Computed values

- ZrPtAg (I4mm), on the lattice of TiPtAg: LDA mean density of states in a window of roughly ±0.2 eV centred on E$_F$ 0.410 states/eV per atom, mean Fermi speed 5.164 10⁵ m/s
- cubic Cu(110)/rhombohedral HgIn(01$\bar{1}$2) stack: r2SCAN+rVV10 W$_{sep}$ 2.26 J m⁻², minimum atom–atom distance between film and substrate 2.67 Å, work function difference (Cu minus HgIn) 0.53 eV
- Ni$_6$PdMn (P$\bar{6}$m2): PET-OMat-S (machine-learned potential) elastic tensor component C$_{44}$ 53.66 GPa, ν (Hill average) 0.332, polycrystalline longitudinal sound velocity 5.495 km s⁻¹, isotropic aggregate V$_S$ 2.759 km s⁻¹, elastic Debye temperature θ$_D$ 405.8 K
- Al$_2$ZnSe$_3$S (P1), CB electrons: HSE06 with spin–orbit coupling Seebeck coefficient at 300 K and a carrier concentration of 1e+18 cm⁻³ -313 μV/K, Seebeck coefficient at 300 K and a carrier concentration of 1e+19 cm⁻³ -137 μV/K, Seebeck coefficient at 300 K and a carrier concentration of 1e+20 cm⁻³ -46 μV/K
- C10H16N2O9S3 (P-1): r2SCAN+rVV10 shifted to the HSE06 gap threshold energy for direct absorption of 1 per micrometer 5.30 eV, computed absorption onset energy minus bandgap 0.03 eV, threshold energy for direct absorption of 10 per micrometer 5.59 eV, α at 589 nm (direct transitions only) 0.00 per μm, ideal solar cell efficiency for a 0.5 μm thick absorber with direct absorption only 0.0 %
- AuRhBa$_2$ (P2$_1$/m): r2SCAN average atomic basin volume of barium from Bader analysis 29.0 Å^3, average atomic basin volume of rhodium from Bader analysis 31.6 Å^3, average atomic basin volume of gold from Bader analysis 33.2 Å^3
- Mg2PN3 (Cmc21), O on N's site, site 8b at 0.14 0.2 0.55, in the growth that favours it most: r2SCAN with HSE06 band edges formation energy at the VBM for charge state -1 5.39 eV
- Au$_2$MgS$_4$ (I4$_1$/a): PBEsol E$_f$ -0.46 eV atom⁻¹
- Pd4Ag3Bi2 (P-3m1): r2SCAN ħω_p (intraband, unscreened) 5.30 eV, minimum Drude plasma frequency over polarization directions 4.26 eV, plasmonic figure of merit −ε′/ε″ at 633 nm 0.16, solar absorptivity of the opaque material 39 %, luminous transmittance of a 10 nm thick film 29 %, hyperbolic window width 0.00 eV
- CoFeTi$_4$ (P4/mmm): r2SCAN ħω_p (intraband, unscreened) 3.90 eV, minimum Drude plasma frequency over polarization directions 3.35 eV, position of the lowest plasmon resonance 10.02 eV, solar absorptivity of the opaque material 42 %, luminous transmittance of a 10 nm thick film 18 %, hyperbolic window width 0.00 eV
- orthorhombic InS (Pnnm): a model fitted to full electron-phonon transport (PBEsol, on bands fitted to HSE06's) p-type PF_max (averaged over directions, model fitted to full electron-phonon matrix elements) 8.9 μW/(cm K²)
- orthorhombic CoTbO$_3$, at 600 K: r2SCAN+U 50% thermal conductivity accumulation frequency 71 cm⁻¹, 90% thermal conductivity accumulation frequency 273 cm⁻¹
- Co$_2$O$_5$P (I4$_1$/amd): r2SCAN+U (remark: may be too low, without LO-TO splitting) maximum phonon frequency 1051 cm⁻¹
- Cu$_2$Ru$_2$LaC (P4/mmm): r2SCAN+SOC computed E$_g$ 0.00 eV
- W$_7$TaMnSr$_7$O$_{32}$ (P1): r2SCAN+U+rVV10 mass density 6.58 g/cm³, decomposition energy (negative if stable) 55 meV/atom
- Sc6In2ON (Fm-3m): r2SCAN N-site V$_{zz}$ 0.00 ×10²¹ V/m²